- AgK2NbO4 in I-4: DFT (PBEsol) volume of the conventional unit cell 302.3 Å³, number of atoms in the cell 16
- Mo4GaAlC2 in P-6m2: r2SCAN meta-GGA unit cell volume (8 atoms) 105.8 Å³
- C5H3BrOS in P21/c: r2SCAN+rVV10 unit cell volume (44 atoms) 581.2 Å³
- AlPd2Pt2 in I4/mmm: PET-OMat-S (machine-learned potential) conventional cell volume 150.0 Å³, number of formula units Z 2, volume per atom 15.00 Å³
- Al2Pt4TiY in P-6m2: DFT (PBEsol) volume of the conventional unit cell (8 atoms) 136.0 Å³, volume per atom 17.01 Å³
- Nb2AlC MAX phase in P63/mmc: r2SCAN meta-GGA unit cell volume 116.4 Å³, number of formula units Z 2
- ordered Hf0.4Ti0.6O2 in R-3m: SevenNet-l3i5 (machine-learned potential) conventional cell volume (hexagonal axes) 451.3 Å³, number of atoms in the cell 45, volume per atom 10.03 Å³
- CrCsP2S4Se3 in C2: r2SCAN+rVV10 conventional cell volume 586.7 Å³, number of formula units Z 2
- HLi3O5W in P-1: r2SCAN meta-GGA unit cell volume 182.2 Å³, number of formula units Z 2
- ordered GaP0.6As0.4 in I-4m2: PET-OMAD-S (machine-learned potential) volume of the unit cell 422.2 Å³, number of atoms in the cell 20, volume per atom 21.11 Å³
- β-Cd3O6Te: r2SCAN meta-GGA unit-cell volume (hexagonal axes, Z = 6) 812.4 Å³
- FeNaS3 in R-3: HSE06 hybrid DFT cell volume (hexagonal axes, 30 atoms) 571.5 Å³
- LaLuO3 in P21/m: DFT (PBEsol) unit-cell volume (Z = 2) 141.9 Å³, volume per atom 14.19 Å³
- SrYCuFeO5 in P4mm: r2SCAN+U volume of the unit cell (9 atoms) 111.9 Å³
- Mg3O4Ti in Pm-3m: r2SCAN meta-GGA volume of the unit cell 77.12 Å³, number of formula units Z 1, volume per atom 9.640 Å³
- CoHfNiSi2 in I-4m2: DFT (PBE) unit cell volume 135.3 Å³, number of atoms in the cell 10